Computed values

Crystal, Space group, System, Theory, Remark, Result, measured
O2Ti, Pmmn, -, HSE06, doubtful: it includes the strain energy of another functional's geometry, E_f -3.2 eV atom⁻¹, "O2Ti (phase not stated): formation enthalpy = -939.7 kJ/mol, or -3.246 eV/atom (298.15 K)"
hexagonal Si3Ti5(0001) slab, -, "top layer Ti3Si3, then 2 Ti", r²SCAN, -, vacuum work function 4.3 eV, Si3Ti5 (P63/mcm): work function = 3.71 eV
Br5LiPuRb, C2/c, -, r2SCAN+rVV10, -, calculated lowest direct bandgap 1.03 eV, -
Gd4S12Si3, R3c, -, r²SCAN, -, per-axis rms displacement of Gd atoms from equilibrium at 298 K 0.113 Å; per-axis rms displacement of Si atoms from equilibrium at 298 K 0.090 Å; per-axis rms displacement of S atoms from equilibrium at 298 K 0.106 Å, -
Cl8MnRbSn2, P-1, -, r2SCAN+U+rVV10, -, E_f -1.4 eV atom⁻¹, -
Ca2Pd2Cu4P5, I4/mmm, "neutral Pd vacancy, 26-atom cell", r²SCAN, -, mean outward relaxation of the nearest neighbours around the defect -0.055 Å; maximum displacement of a host atom from its unrelaxed position 0.065 Å, -
Ca2TbUO6, R3, -, HSE06, 4f moments left out, maximum absolute site-projected moment within U spheres 0.89 μ_B, -
Cu2AuIn4, R-3m, -, r²SCAN, -, volume 21 A^3/atom, -
As3La4S, Cmmm, -, LDA, -, E_f -1.7 eV atom⁻¹, -
In2LaPt9, R-3m, -, r²SCAN, -, DOS(E_F) 0.50 per eV per atom, -
CoNi4Sc5, P4/mmm, -, r2SCAN + SOC, -, m_orb(Co) for M ∥ c 0.039 μ_B; orbital moment μ_L of Co for spins parallel to the a axis 0.043 μ_B, -
AsCuS, P-3m1, (10-10) plane strained biaxially by -2.4%, PBEsol, -, lowest zone-centre optic mode frequency (negative when imaginary) 47.37 1/cm, -